{"formula": "delafossite AgAlO₂", "sg": "R-3m, no. 166", "case": "Va_O defect", "xc": "r2SCAN with HSE06 band edges", "remark": "further charges may be stable", "zero-phonon line for hole capture in charge state 0 [eV]": 1.63, "reorganization energy for hole capture by the q = 0 defect [eV]": 0.49, "mean phonon energy Eph for capture of a hole by the 0 charge state [meV]": 43, "lower bound on the electron–phonon coupling strength (Huang–Rhys S) for hole capture at defect charge 0": 11.4, "classical NMP hole-capture barrier (initial charge state 0) [eV]": 0.66, "photoluminescence peak energy for radiative recombination of a valence-band hole with the defect in charge state 0 [eV]": 1.14}
{"formula": "BaMgSe2", "sg": "Cmcm", "case": "holes", "xc": "HSE06+SOC", "S at carrier concentration 1e+18 cm⁻³ and T = 900 K [uV/K]": 675, "S at carrier concentration 1e+19 cm⁻³ and T = 900 K [uV/K]": 478, "S at carrier concentration 1e+20 cm⁻³ and T = 900 K [uV/K]": 285, "S at carrier concentration 1e+21 cm⁻³ and T = 900 K [uV/K]": 124}
{"formula": "Cu₂CdSnS₄ (001) with a SrHfO₃ (010) overlayer", "xc": "r2SCAN+rVV10 with HSE06 band edges", "valence band offset ΔEv (positive if lower in Cu₂CdSnS₄) [eV]": -1.49, "conduction band offset ΔEc (positive if lower in Cu₂CdSnS₄) [eV]": 3.19}
{"formula": "LiLa₄CuO₈", "sg": "Cmmm, no. 65", "xc": "DFT (r2SCAN)", "ΔEf [eV/atom]": -3.0}
{"formula": "Sr2LaGaO5", "sg": "Fmmm", "case": "interstitial H", "xc": "hybrid DFT (HSE06)", "transition level (+1/-1) above Ev [eV]": 3.39, "transition level (+1/-1) below Ec [eV]": 1.60}
{"formula": "RbKAu₄As₂", "sg": "I-4, no. 82", "xc": "r2SCAN+rVV10", "average QTAIM atomic volume of Rb [Å^3]": 31.5, "average QTAIM atomic volume of K [Å^3]": 25.7, "average QTAIM atomic volume of Au [Å^3]": 34.0, "average QTAIM atomic volume of As [Å^3]": 27.9}
{"formula": "La₂CdCl₈", "sg": "C2/m, no. 12", "xc": "r2SCAN+rVV10", "energy above the convex hull [meV/atom]": 55, "energy of cohesion [eV/atom]": 4.27, "density [g cm⁻³]": 3.82}
{"formula": "IrPdPt₆", "sg": "P4/mmm, no. 123", "xc": "DFT (r2SCAN)", "unscreened plasma energy of the conduction electrons [eV]": 6.36, "lowest principal unscreened plasma frequency [eV]": 5.38, "−Re(ε)/Im(ε) at a wavelength of 633 nm": 1.0, "absorptance averaged over the solar spectrum in the opaque limit [%]": 20, "daylight transmittance of a 10 nm film [%]": 15, "width of the hyperbolic region [eV]": 0.00}